Formula, Symmetry, System, lab value, Functional, Remark, Result
CrIrGa2, Fm-3m, -, -, DFT-r2SCAN, -, interband contribution to ε_2 at 0.5 eV 37; interband contribution to ε_2 at 0.75 eV 30; interband contribution to ε_2 at 1 eV 22; interband contribution to ε_2 at 1.25 eV 19; interband contribution to ε_2 at 1.5 eV 18; interband contribution to ε_2 at 2 eV 15
LiIrO3, Pmma, non-spin-polarized, -, DFT-r2SCAN, -, formation energy per atom -1.24 eV per atom
Y3CuSnS7, P6_3, -, -, DFT-r2SCAN, -, root-mean-square displacement of sulfur along the c axis at 298 K 0.103 Å; root-mean-square displacement of sulfur perpendicular to the c axis at 298 K 0.094 Å
UO2(HSO4)2, P2_1/c, -, -, r2SCAN shifted to the HSE06 gap+SOC, -, photon energy at which the direct absorption coefficient reaches 1 μm⁻¹ 4.43 eV; calculated blueshift of the absorption onset from the bandgap 0.03 eV; photon energy at which the direct absorption coefficient reaches 10 μm⁻¹ 5.01 eV; coefficient of direct absorption for 589 nm light 0.00 per μm; theoretical maximum power conversion efficiency of a 0.5 μm thick solar cell from direct absorption 0.0 %
wurtzite-kesterite CZSiS, -, "substitutional Mg on the Cu site (Mg_{Cu}), Wyckoff 2a (0, 0.15, 0), at the chemical potential limit that most favors the defect", -, r2SCAN with HSE06 band edges, further charges may be stable, "defect formation energy ΔH_D,q (q = +1, E_F = E_V) -0.41 eV; defect formation energy ΔH_D,q (q = -1, E_F = E_V) 4.78 eV"
CaB2O4, Pbcn, -, formation enthalpy = -2031 kJ/mol (298 K), DFT-r2SCAN, -, formation energy per atom -2.91 eV per atom
CaCdLaAg, P4mm, -, -, r2SCAN+SOC, -, formation energy per atom -0.33 eV per atom
Tl2UBr6, P-1, -, -, r2SCAN+rVV10, -, magnetization M 0.22 μB per atom
chalcopyrite LiInTe2, I-42d, "gap: HSE06, wavelength: 248, period: 100, width: 30, height: 150", -, an index that was given by hand, with an index that was given by hand, wire-grid extinction ratio (ER) at λ = 248 nm 54.8 dB; wire-grid polarizer transmittance at 248 nm 40 %; optical constant n of the film at a wavelength of 248 nm 2.82; extinction coefficient k of the film at 248 nm 1.65
Sr3GaP3, Pnma, -, -, r2SCAN+rVV10, -, average partial charge on strontium by Bader partitioning 1.42 e; average partial charge on gallium by Bader partitioning 0.66 e; average partial charge on phosphorus by Bader partitioning -1.64 e
Y6Si2SbTe3, P-1, "In substituting for Si, 1 in 6", -, OFR2, -, electronic DOS in a window of about ±0.4 eV centered on the Fermi energy 0.281 states/eV per atom
AcCrMoO6, P312, -, -, r2SCAN+U, -, electric field gradient V_zz at Mo 2.04 ×10²¹ V/m²; Mo quadrupolar asymmetry parameter η_Q 0.00; Mo NQCC (absolute value) 1.08 MHz; max. NQR freq. (Mo) 0.325 MHz; electric field gradient V_zz at O -1.56 ×10²¹ V/m²; O quadrupolar asymmetry parameter η_Q 0.71